tetragonal mercury arsenide HgAs₄ (space group P4₁2₁2, no. 92) was studied in DFT-r2SCAN, where its heat of formation equals 0.05 eV atom⁻¹.
Within DFT-r2SCAN, Sr2CuAg (space group P21/m) is found to have a heat of formation of -0.15 eV atom⁻¹.
Within r²SCAN+rVV10, orthorhombic Ag1 Al3 Sb2 Te2 (space group Pmc2₁, no. 26) is found to have a heat of formation of -0.30 eV atom⁻¹.
tetragonal titanium ruthenium rhodium antimonide TiRuRhSb (space group I-4m2, no. 119) was studied in DFT-r2SCAN, where its heat of formation equals -0.60 eV atom⁻¹.
Within revTPSS, Hf5ZrS8 (space group Cm) is found to have a heat of formation of -1.58 eV atom⁻¹.
orthorhombic gallium tin oxide Ga₂Sn₂O₃ (space group Cmm2, no. 35) was studied in r²SCAN+rVV10, where its heat of formation equals -1.10 eV atom⁻¹.
trigonal barium scandium plutonium oxide Ba₃Sc₂PuO₉ (space group P-3m1, no. 164) was studied in DFT-r2SCAN, where its heat of formation equals -3.35 eV atom⁻¹.
SrCa2Au3 (space group P4/mmm) was studied in DFT-HSE06, where its heat of formation equals -0.69 eV atom⁻¹.
Within DFT-HSE06, triclinic As1 Ga3 In3 N1 P4 (space group P1, no. 1) is found to have a heat of formation of -0.32 eV atom⁻¹.
Within DFT-r2SCAN, tetragonal intermetallic LaNiAl₆ (space group P4/mmm, no. 123) is found to have a heat of formation of -0.46 eV atom⁻¹.
Sc2CrInC (space group P4/mmm) was studied in DFT-r2SCAN, where its heat of formation equals -0.53 eV atom⁻¹.
Within DFT-HSE06, monoclinic Al1 As2 Mn1 O8 (space group C2, no. 5) is found to have a heat of formation of -1.76 eV atom⁻¹.
monoclinic potassium titanium oxide KTiO₃ (space group C2/m, no. 12) was studied in DFT (LDA) (remark: doubtful: it includes the strain energy of another functional's geometry), where its heat of formation equals -2.62 eV atom⁻¹.
tetragonal intermetallic Y₄FeNi₃ (space group I4/mmm, no. 139) was studied in DFT-HSE06, where its heat of formation equals -0.08 eV atom⁻¹.
Within DFT-r2SCAN, In4WO5 (space group P-1) is found to have a heat of formation of -1.50 eV atom⁻¹.
Within DFT-HSE06, tetragonal nickel zinc phosphide Ni₉ZnP₂ (space group P4/mmm, no. 123) is found to have a heat of formation of -0.18 eV atom⁻¹.
cubic praseodymium gold antimonide Pr₃Au₃Sb₄ (space group I-43d, no. 220) was studied in r²SCAN+rVV10, where its heat of formation equals -1.01 eV atom⁻¹.
Within DFT-HSE06, orthorhombic hafnium tungsten vanadium silicide HfWV₂Si₄ (space group Pmm2, no. 25) is found to have a heat of formation of -0.27 eV atom⁻¹.
Within DFT-r2SCAN, RhPd5Pt4 (space group C2/m) is found to have a heat of formation of -0.03 eV atom⁻¹.
rhombohedral Al1 Li1 O6 Pb1 Sn1 (space group R3, no. 146) was studied in MACE-MPA-0 (machine-learned potential), where its heat of formation equals -1.95 eV atom⁻¹.
orthorhombic intermetallic V₃Mn (space group Cmmm, no. 65) was studied in PET-OMat-S (machine-learned potential), where its heat of formation equals -0.10 eV atom⁻¹.
Within LAK, a freestanding sheet of monoclinic Bi1 Sb1 Se2 Te1 (space group P2₁/m, no. 11) (1 layer) (remark: doubtful: it includes the strain energy of another functional's geometry) is found to have a heat of formation of -0.12 eV atom⁻¹.
orthorhombic strontium palladium silicide SrPd₂Si (space group Pmmn, no. 59) was studied in DFT-r2SCAN, where its heat of formation equals -0.76 eV atom⁻¹.
Within DFT-r2SCAN, tetragonal potassium zinc fluoride K₃ZnF₅ (space group I4/mcm, no. 140) is found to have a heat of formation of -2.82 eV atom⁻¹.
tetragonal intermetallic VPd₂Au (space group P4/mmm, no. 123) was studied in rSCAN (remark: doubtful: it includes the strain energy of another functional's geometry), where its heat of formation equals -0.21 eV atom⁻¹.
orthorhombic intermetallic Hf₃V₅Zn₂ (space group Amm2, no. 38) was studied in PET-OMat-S (machine-learned potential), where its heat of formation equals 0.07 eV atom⁻¹.
MgMn4Se2Te3 (space group I-4m2) was studied in MACE-MPA-0 (machine-learned potential), where its heat of formation equals -0.40 eV atom⁻¹.
Within rev-vdW-DF2, α-NaVO3 (space group C2/c) is found to have a heat of formation of -2.44 eV atom⁻¹. In the lab, it shows a formation enthalpy of -1145.8 kJ/mol (298 K).
trigonal intermetallic Y₂ZrAg₃ (space group P-3m1, no. 164) was studied in BLYP (remark: doubtful: it includes the strain energy of another functional's geometry), where its heat of formation equals -0.20 eV atom⁻¹.
tetragonal intermetallic VMn₅Al₄ (space group P4/mmm, no. 123) was studied in DFT-r2SCAN, where its heat of formation equals -0.29 eV atom⁻¹.
cubic cesium sodium lutetium iodide Cs₂NaLuI₆ (space group Fm-3m, no. 225) was studied in r²SCAN+rVV10, where its heat of formation equals -1.65 eV atom⁻¹.
Within DFT-r2SCAN, BiAsO4 (space group Pmn21) is found to have a heat of formation of -1.39 eV atom⁻¹. Experiment gives BiAsO4 (phase not stated) a formation enthalpy of -795.21 kJ/mol, or -1.3736 eV/atom (298.15 K).